Calculated properties

- InGaSSe (P3m1), two-dimensional structure, 4-layer slab: PBE+D3 cleavage energy 0.3 J/m^2
- Ti2AlN (P63/mmc): DFT-PBE volume per atom 13 Å³ per atom
- Cs2CuMoCl6 (Fm-3m): DFT-HSE06 magnetization M 0.0 μB per atom
- MnAlSi (P4/nmm), double counting: fixed, kelvin: 600: PBEsol+DMFT at 600 K with a fixed double counting share of the density of states projected onto magnetic ions at the poorer gap edge in dynamical mean-field theory (0 if there is no gap or a wide band sets it) 0.0 %, mean long-time local moment on manganese in dynamical mean-field theory 0.1 Bohr magnetons
- Zn2STe (P-4m2), (001) in-plane biaxial strain of -1.5%: LAK ΔE vs. the undeformed cell 3.512 meV/atom, ⟨σ∥⟩ (tension positive) -1.054 GPa
- ScRh3Si7 (R-3c): r²SCAN, from the optical spectrum ωp,intra 1.74 eV
- NdSmN2 (R-3m): r²SCAN+rVV10 density ρ 8.08 g/cm³, energy relative to the most stable decomposition products 2 meV/atom
- L12 YIn3, at a pressure of 8 GPa: DFT-PBEsol lattice constant a 4.417 angstrom, density ρ 8.352 g/cm³, mean nearest-neighbour (NN) spacing 3.123 angstrom, minimum distance from In to its nearest neighbors 3.123 angstrom, longest In bond length in the first coordination shell 3.123 angstrom, volume change -9.460 % [observed: YIn3 (Pm-3m) at ambient pressure: a = 4.594 Å (300 K, X-ray diffraction)]